Computed values

r2SCAN+rVV10 shifted to the HSE06 gap predicts that C8H8Br4 (P21/c) has a static index of refraction (electronic only) of 1.83, a high-frequency dielectric constant ε∞ of 3.36, a 589 nm refractive index of 1.87, a long-wavelength birefringence of 0.169, a birefringence (λ = 589 nm) of 0.191 and a Vd of 29.
r2SCAN+rVV10 shifted to the HSE06 gap predicts that (NH4)(N3O4) (P21/c) has a static index of refraction (electronic only) of 1.73, a high-frequency dielectric constant ε∞ of 3.01, a 589 nm refractive index of 1.78, a long-wavelength birefringence of 0.347, a birefringence (λ = 589 nm) of 0.405 and a Vd of 21.
r2SCAN shifted to the HSE06 gap + SOC predicts that Pb5SnBr12 (C2/m) has a static index of refraction (electronic only) of 2.26, a high-frequency dielectric constant ε∞ of 5.13, a 589 nm refractive index of 2.42, a long-wavelength birefringence of 0.099, a birefringence (λ = 589 nm) of 0.122 and an absorption threshold for vertical transitions at α = 1 μm⁻¹ of 2.90 eV.
r2SCAN+U shifted to the HSE06 gap predicts that Ni2MnF6 (P-31m) has a static index of refraction (electronic only) of 1.55, a high-frequency dielectric constant ε∞ of 2.39, a 589 nm refractive index of 1.56, a long-wavelength birefringence of 0.018, a birefringence (λ = 589 nm) of 0.019 and a Vd of 56.